Computed values

Formula	Symmetry	Method	Reflectance at a wavelength of 450 nm [%]	Reflectance at a wavelength of 550 nm [%]	Reflectance at a wavelength of 633 nm [%]	Reflectance at a wavelength of 650 nm [%]
Ag<sub>3</sub>GeO<sub>4</sub>	P-43n, no. 218	r²SCAN	14	13	14	14
Pd<sub>2</sub>Y	P6/mmm, no. 191	r²SCAN	55	55	53	52
AlCaZn<sub>11</sub>	C2/m, no. 12	r²SCAN	75	75	74	74
hcp Ho	P6<sub>3</sub>/mmc, no. 194	r²SCAN	54	54	52	52
AsHfTi	P4/nmm, no. 129	r²SCAN	50	48	53	54
Ca<sub>2</sub>PdZn	P2<sub>1</sub>/m, no. 11	r²SCAN	54	67	64	63
BRu	P6<sub>3</sub>/mmc, no. 194	r²SCAN	52	46	41	40
Ba<sub>2</sub>BiInSb	P2<sub>1</sub>/m, no. 11	r2SCAN+rVV10	43	39	38	38
Al<sub>16</sub>Os<sub>7</sub>Zr<sub>6</sub>	Fm-3m, no. 225	r²SCAN	46	53	54	54
CeP<sub>2</sub>Ru<sub>2</sub>	I4/mmm, no. 139	r²SCAN	48	53	53	53
YRuSb2	P4/nmm	r²SCAN	48	52	56	57
HgTl	Pm-3m	r²SCAN	43	55	79	81
Fe<sub>5</sub>Ni<sub>2</sub>	I4/mmm, no. 139	r²SCAN	54	59	61	61
Y3Ni7As4	C2/m	r²SCAN	45	46	47	47
La<sub>3</sub>Pd<sub>7</sub>Si<sub>4</sub>	C2/m, no. 12	r²SCAN	49	50	47	47
Cu8Zn2Ga	Immm	r²SCAN	52	74	86	87
La<sub>2</sub>NiPd<sub>3</sub>Sn<sub>4</sub>	P-4m2, no. 115	r²SCAN	36	50	55	55
CaCuSi	P6<sub>3</sub>/mmc, no. 194	r²SCAN	64	66	61	59
Bi<sub>5</sub>Ge<sub>2</sub>Sr<sub>4</sub>	P2/m, no. 10	r2SCAN+rVV10	47	51	49	49
Al<sub>3</sub>La<sub>2</sub>Pt<sub>4</sub>Zn	P-4m2, no. 115	r²SCAN	46	51	59	60
Au<sub>5</sub>Ca<sub>2</sub>InPd<sub>2</sub>	P4/mbm, no. 127	r²SCAN	51	59	69	70
Cr<sub>2</sub>IrNi	P4/mmm, no. 123	r²SCAN	65	66	57	56
AgAu<sub>6</sub>Ba<sub>2</sub>Ga	R-3m, no. 166	r²SCAN	52	59	53	53
RhY<sub>5</sub>Zn<sub>4</sub>	P4/mmm, no. 123	r²SCAN	46	45	49	50
Nb<sub>5</sub>Pt	Cmmm, no. 65	r²SCAN	61	68	69	69
BiGeY	Cmcm, no. 63	r2SCAN+rVV10	53	52	57	58
Ti<sub>2</sub>Zr	Cmcm, no. 63	r²SCAN	59	60	62	62
Pt<sub>8</sub>SbY<sub>2</sub>	Amm2, no. 38	r²SCAN	52	58	61	61
Cu<sub>5</sub>Zn<sub>3</sub>	Cmmm, no. 65	r²SCAN	46	75	93	94
Al<sub>4</sub>Ca	I4/mmm, no. 139	r²SCAN	69	59	60	59
GaLaNiPd	R3m, no. 160	r²SCAN	52	57	55	54
AgMg<sub>4</sub>Ni	P4/mmm, no. 123	r²SCAN	73	69	65	63